Computed values

Task: estimate the AM05 result for anatase-type ZrO<sub>2</sub> [No. 141].
Answer: volume of the unit cell (Z = 4) 171.3 Å³

Task: estimate the r²SCAN result for Cs<sub>2</sub>CaZn<sub>2</sub>Te<sub>4</sub> [No. 12].
Answer: volume of the unit cell 655.5 Å³ and number of formula units Z 2

Q: What does PET-OMat-S (machine-learned potential) give for FePt<sub>3</sub>Ni<sub>2</sub> [No. 10]?
A: The volume of the unit cell is 158.7 Å³ and the number of atoms in the cell is 12.

Q: What does AM05 give for rock-salt PbSe?
A: The volume of the unit cell (8 atoms) is 230.0 Å³ and the volume per atom is 28.75 Å³.

Q: What does GGA-PBE give for WTiO<sub>4</sub> [No. 65]?
A: The volume of the unit cell (12 atoms) is 133.1 Å³.

Task: estimate the PBE+D3(BJ) result for Ti<sub>4</sub>ZrSe<sub>10</sub> [No. 164].
Answer: volume of the unit cell 317.8 Å³, number of formula units Z 1 and volume per atom 21.19 Å³

Task: estimate the r2SCAN+rVV10 result for KLiZnO<sub>2</sub> [No. 12].
Answer: volume of the unit cell 249.4 Å³ and number of formula units Z 4

Q: What does r2SCAN+rVV10 give for InHfS<sub>3</sub>Cl [No. 51]?
A: The volume of the unit cell (Z = 2) is 280.3 Å³.

Q: What does r2SCAN+rVV10 give for Mg<sub>2</sub>TaN<sub>3</sub> [No. 36]?
A: The volume of the unit cell (24 atoms) is 313.9 Å³.

Task: estimate the r2SCAN+rVV10 result for Si3C3H [R-3m].
Answer: volume of the unit cell (hexagonal axes) 430.5 Å³ and number of formula units Z 6

Task: estimate the LDA result for As<sub>2</sub>Se<sub>3</sub> [No. 164].
Answer: volume of the unit cell 110.8 Å³ and number of atoms in the cell 5

Q: What does GGA-PBEsol give for YSc3Ga2N6 [P3m1]?
A: The volume of the unit cell (Z = 1) is 133.0 Å³.

Q: What does r²SCAN give for Y<sub>6</sub>ZnBi<sub>2</sub> [No. 189]?
A: The volume of the unit cell (Z = 1) is 260.6 Å³.

Task: estimate the GGA-PBEsol result for Pb2ZrTaO6 [P4/mmm].
Answer: volume of the unit cell (10 atoms) 137.3 Å³

Q: What does MEAM (force field) give for Fe<sub>8</sub>N [No. 139]?
A: The volume of the unit cell (Z = 2) is 203.5 Å³.

Task: estimate the r2SCAN+rVV10 result for Ag<sub>3</sub>AsSe<sub>4</sub> [No. 31].
Answer: volume of the unit cell 393.4 Å³, number of atoms in the cell 16 and volume per atom 24.59 Å³